Calculated properties

Within HSE06, indium disilicate in C2/m is found to have a conventional cell volume (Z = 2) of 264.1 Å³.
Within r2SCAN+U, VHf7Cr8F48 in I4/mmm is found to have a unit cell volume of 2147 Å³, a number of formula units Z of 2 and a volume per atom of 16.77 Å³.
Within r2SCAN, Sn3Ge4Se7 in C2/m is found to have a volume of the conventional unit cell (Z = 2) of 683.2 Å³ and a volume per atom of 24.40 Å³.
Within PBE+U, CoFeCaO4 in Pmmn is found to have a unit-cell volume (28 atoms) of 327.9 Å³.
Pt4ScY3 in P4/mmm was studied in r2SCAN, where its unit-cell volume (Z = 1) equals 162.0 Å³.
Zn2KRbP2 in P-3m1 was studied in HSE06, where its conventional cell volume (6 atoms) equals 153.8 Å³.
Within HSE06, aluminum in Pm-3n is found to have a unit cell volume (8 atoms) of 134.0 Å³ and a volume per atom of 16.75 Å³.
Within r2SCAN, HoAuIn in P-62m is found to have a unit cell volume (9 atoms) of 201.2 Å³.
BiAl3Zn2Ba4K in P-6m2 was studied in r2SCAN, where its cell volume equals 351.9 Å³ and its number of formula units Z equals 1.
SiCN2 in Pmn21 was studied in PET-OMat-S (machine-learned potential), where its unit cell volume equals 73.20 Å³, its number of formula units Z equals 2 and its volume per atom equals 9.149 Å³.
Mo2ZrS8 in C2/m was studied in rVV10, where its unit-cell volume equals 514.9 Å³ and its number of atoms in the cell equals 22.
Within PET-MAD-S 1.6+D3(BJ) (machine-learned potential), C2H12B2N2 in P21/c is found to have a volume of the conventional unit cell (Z = 2) of 261.9 Å³ and a volume per atom of 7.275 Å³.
NiTiSi in F-43m was studied in rev-vdW-DF2, where its conventional cell volume equals 171.3 Å³ and its number of formula units Z equals 4.
SnAgBaNaS4 in I-4 was studied in PET-OMAD-S (machine-learned potential), where its unit cell volume equals 400.9 Å³ and its number of formula units Z equals 2.
Within rev-vdW-DF2, Sb3AsSeS2 in Cm (remark: doubtful: two programs disagree under rev-vdW-DF2) is found to have a conventional cell volume (Z = 2) of 388.7 Å³.
CoNi2Si6 in I4/mmm was studied in PBE, where its volume of the conventional unit cell equals 235.8 Å³ and its number of formula units Z equals 2.
Within optB88-vdW, RhLiRb2F6 in Fm-3m is found to have a unit-cell volume of 563.6 Å³ and a number of formula units Z of 4.
Within PBEsol, RhCdF6 in P-31c is found to have a conventional cell volume (Z = 2) of 217.1 Å³.
V3B2 in P4/mbm was studied in r2SCAN, where its unit cell volume equals 98.02 Å³, its number of formula units Z equals 2 and its volume per atom equals 9.802 Å³.
Within r2SCAN, CuPb5 in P4/mmm is found to have a unit-cell volume (6 atoms) of 166.6 Å³.
Within MACE-MPA-0 (machine-learned potential), Cd2Mg2NaP3 in R-3m is found to have a conventional cell volume (hexagonal axes, Z = 3) of 536.2 Å³ and a volume per atom of 22.34 Å³.
Within r2SCAN, L1₂-ordered AgPd3 is found to have a cell volume V of 61.80 Å³, a number of formula units Z of 1 and a volume per atom of 15.45 Å³.
AuNbTa in P4/nmm was studied in PBEsol, where its unit cell volume equals 104.0 Å³, its number of formula units Z equals 2 and its volume per atom equals 17.33 Å³.
Within r2SCAN+rVV10, SnThRb2Te4 in P2/m is found to have a unit cell volume of 311.7 Å³ and a number of atoms in the cell of 8.